[vdW-DF3-opt2] cubic Laves phase Pt2Tm: unit cell volume (24 atoms) = 436.8 Å³
[LC-ωPBE] InHg2AgTe2Se2 (Fmm2): unit cell volume (32 atoms) = 962.9 Å³
[LDA] Hf3GeSn2 (P3m1): cell volume V = 140.2 Å³, number of formula units Z = 1
[PET-OMat-S (machine-learned potential)] TiSi5C6 (P3m1): unit cell volume (12 atoms) = 131.5 Å³, volume per atom = 10.95 Å³
[vdW-DF-cx] Nb2Hf2C2PN (I4/mmm): cell volume = 204.5 Å³, number of formula units Z = 2
[r²SCAN] DyPm3O6 (R-3): volume of the unit cell (hexagonal axes, Z = 6) = 978.0 Å³
[r2SCAN+rVV10] P2-CoNaO2: cell volume V (Z = 2) = 73.92 Å³, volume per atom = 9.240 Å³
[r²SCAN] CuGeAsS (I212121): unit cell volume (16 atoms) = 321.9 Å³